{"compound": "orthorhombic Ba1 Eu1 O4 Si1", "space_group": "Pnma", "method": "DFT-r2SCAN", "unit cell volume [Å³]": 436.5, "number of atoms in the cell": 28}
{"compound": "rhombohedral cobalt tantalum oxide CoTaO3", "space_group": "R-3", "method": "r2SCAN+rVV10", "unit cell volume (hexagonal axes) [Å³]": 328.1, "number of atoms in the cell": 30}
{"compound": "monoclinic As3 Cd1 Ga3 S2 Zn1", "space_group": "Cm", "method": "DFT-r2SCAN", "unit cell volume [Å³]": 451.0, "number of atoms in the cell": 20}
{"compound": "cubic Br6 Rb2 Sb1", "space_group": "Fm-3m", "method": "PET-MAD-S 1.6 (machine-learned potential)", "unit cell volume [Å³]": 1238, "number of atoms in the cell": 36}
{"compound": "tetragonal rubidium manganese fluoride Rb2MnF5", "space_group": "P4/mmm", "method": "LDA+U", "remark": "not the ground state", "unit cell volume [Å³]": 136.4, "number of formula units Z": 1, "volume per atom [Å³]": 17.05}
{"compound": "tetragonal magnesium zinc mercury telluride MgZnHg2Te4", "space_group": "I-42m", "method": "DFT-PBEsol", "unit cell volume [Å³]": 520.0, "number of formula units Z": 2, "volume per atom [Å³]": 32.50}
{"compound": "orthorhombic Cu2 Ge1 Mg1 Se2 Te2", "space_group": "Fmm2", "method": "DFT-PBEsol", "unit cell volume (32 atoms) [Å³]": 797.1}
{"compound": "orthorhombic tantalum rhodium silicide TaRh3Si", "space_group": "Pnma", "method": "DFT-r2SCAN", "unit cell volume (20 atoms) [Å³]": 291.8, "volume per atom [Å³]": 14.59}
{"compound": "rhombohedral lutetium gallium oxide LuGaO3", "space_group": "R-3c", "method": "r2SCAN+D3(BJ)-ATM", "unit cell volume (hexagonal axes, 30 atoms) [Å³]": 319.6}
{"compound": "wurtzite SiGe", "method": "DFT (LDA)", "unit cell volume [Å³]": 82.27, "number of formula units Z": 2}
{"compound": "cubic Ta-Nb compound TaNb3", "space_group": "Fm-3m", "method": "PET-MAD-S 1.6 (machine-learned potential)", "unit cell volume [Å³]": 291.6, "number of formula units Z": 4, "volume per atom [Å³]": 18.22}
{"compound": "tetragonal yttrium hafnium arsenide YHfAs", "space_group": "P4/nmm", "method": "DFT-PBEsol", "unit cell volume [Å³]": 127.9, "number of atoms in the cell": 6}